{"formula": "Zn5MnO4(BO3)2", "sg": "Pmc21", "xc": "r2SCAN+U", "site moments (Mn) [μB]": 3.06}
{"formula": "TmIn(BO3)2", "sg": "R-3, no. 148", "xc": "hybrid DFT (HSE06)", "formation energy [eV per atom]": -2.70}
{"formula": "cesium potassium gadolinium bromide Cs2KGdBr6", "sg": "Fm-3m, no. 225", "xc": "r2SCAN+rVV10", "magnetisation [T]": 0.20}
{"formula": "magnesium cadmium zinc sulfide Mg2CdZnS4", "sg": "Amm2, no. 38", "xc": "DFT-PBEsol", "static dielectric constant": 8.0}